Calculated properties

Task: estimate the r²SCAN result for antiperovskite Mn3SnN (space group Pm-3m).
Answer: unit-cell volume 68.50 Å³ and number of atoms in the cell 5

Task: estimate the rev-vdW-DF2 result for TiPtO4 (space group Cmmm).
Answer: unit cell volume 129.9 Å³, number of atoms in the cell 12 and volume per atom 10.82 Å³

Task: estimate the PBEsol result for NaFeO2 (space group C2/m).
Answer: cell volume 83.04 Å³ and number of formula units Z 2

Q: What does r2SCAN+U give for BiFeO4 (space group Cmmm)?
A: The unit-cell volume is 145.1 Å³ and the number of formula units Z is 2.

Task: estimate the HSE06 result for SnSi6C (space group Pm).
Answer: volume of the conventional unit cell 147.6 Å³, number of atoms in the cell 8 and volume per atom 18.46 Å³

Task: estimate the r²SCAN result for BaMgAg2In (space group I-4m2).
Answer: unit cell volume (Z = 2) 265.7 Å³

Task: estimate the PBE result for hexagonal titanium diboride.
Answer: unit cell volume (3 atoms) 25.65 Å³

Task: estimate the PBE result for vacancy-ordered double perovskite Cs2SnCl6 (space group Fm-3m).
Answer: cell volume V (Z = 4) 1246 Å³

Q: What does PBEsol+D3 give for zincblende gallium arsenide?
A: The unit-cell volume is 181.5 Å³ and the number of formula units Z is 4.

Task: estimate the r²SCAN result for CaNiSi2 (space group P63/mmc).
Answer: unit cell volume (8 atoms) 137.7 Å³

Q: What does r2SCAN+rVV10 give for TaV4Sb4 (space group I4/m)?
A: The unit cell volume is 350.3 Å³, the number of atoms in the cell is 18 and the volume per atom is 19.46 Å³.

Q: What does r²SCAN give for FeCo2Al3 (space group P4/mmm)?
A: The cell volume is 70.56 Å³, the number of atoms in the cell is 6 and the volume per atom is 11.76 Å³.

Q: What does r²SCAN give for Ti4NbO5 (space group P4/mmm)?
A: The conventional cell volume (Z = 3) is 342.9 Å³ and the volume per atom is 11.43 Å³.

Task: estimate the r²SCAN result for BeZnGe2As4 (space group I-4).
Answer: unit cell volume 338.7 Å³ and number of formula units Z 2

Task: estimate the r²SCAN result for Ru4NiPdAl4 (space group Amm2).
Answer: volume of the conventional unit cell (20 atoms) 265.3 Å³

Q: What does MACE-MPA-0 (machine-learned potential) give for NaTbO2 (space group R-3m)?
A: The conventional cell volume (hexagonal axes, 12 atoms) is 173.3 Å³ and the volume per atom is 14.44 Å³.

Task: estimate the PBE result for cubic Laves phase TaCo2.
Answer: unit cell volume (24 atoms) 303.4 Å³

Task: estimate the r2SCAN+U result for MnSb2F12 (space group R-3).
Answer: conventional cell volume (hexagonal axes, Z = 3) 639.5 Å³ and volume per atom 14.21 Å³

Q: What does MACE-MPA-0+D3(BJ) (machine-learned potential) give for β-O (space group R-3m)?
A: The conventional cell volume (hexagonal axes, 6 atoms) is 120.9 Å³.

Q: What does PBE give for PdIn (space group Pm-3m)?
A: The conventional cell volume is 36.12 Å³ and the number of formula units Z is 1.

Task: estimate the r²SCAN result for NaNi2SnTe2 (space group P6_3/mmc).
Answer: unit cell volume 268.9 Å³, number of atoms in the cell 12 and volume per atom 22.41 Å³

Task: estimate the r²SCAN result for Nb5Se4 (space group I4/m).
Answer: unit cell volume 341.1 Å³ and number of atoms in the cell 18

Q: What does PBEsol give for Cd3Mg3S5Se (space group Cm)?
A: The cell volume is 581.5 Å³ and the number of formula units Z is 2.

Task: estimate the r²SCAN result for HfVNbN3 (space group I4mm) (remark: not the ground state; doubtful).
Answer: volume of the unit cell 126.5 Å³ and number of atoms in the cell 12

Q: What does PET-OMat-S+D3(BJ) (machine-learned potential) give for KNa2Au3BiSb (space group R3m)?
A: The unit cell volume (hexagonal axes, 24 atoms) is 613.7 Å³.

Task: estimate the r²SCAN result for Sc2Ni3P4 (space group P-4m2).
Answer: conventional cell volume 125.0 Å³ and number of atoms in the cell 9

Q: What does PBEsol give for CaCu2Al (space group R-3m)?
A: The cell volume V (hexagonal axes, 12 atoms) is 225.9 Å³.

Task: estimate the LDA result for MgY2SnO6 (space group R-3).
Answer: volume of the unit cell (hexagonal axes, 30 atoms) 361.6 Å³

Q: What does PBEsol give for NbCo2 (space group Fd-3m)?
A: The cell volume (24 atoms) is 292.2 Å³.

Task: estimate the PBEsol result for zincblende cadmium selenide.
Answer: unit cell volume 225.9 Å³, number of formula units Z 4 and volume per atom 28.24 Å³

Task: estimate the r²SCAN result for KCO (space group I4/mmm).
Answer: unit cell volume (Z = 4) 194.2 Å³

Q: What does r²SCAN give for Lu2GaAl2N5 (space group I-4m2)?
A: The unit cell volume is 258.3 Å³ and the number of formula units Z is 2.